Computed values

Crystal  Space group  Functional  Result
Mo$_2$Sc$_5$C$_7$  No. 65  DFT-r2SCAN  volume of the conventional unit cell 352.0 Å³; number of atoms in the cell 28
FeSc$_6$Te$_2$  No. 189  DFT-PBEsol  unit cell volume 187.9 Å³; number of formula units Z 1
V$_2$BiInO$_8$  No. 119  PET-MAD-S 1.6 (machine-learned potential)  volume of the unit cell (24 atoms) 317.9 Å³; volume per atom 13.25 Å³
aluminum antimonide  No. 119  PBEsol+D3(BJ)  conventional cell volume 86.67 Å³; number of formula units Z 2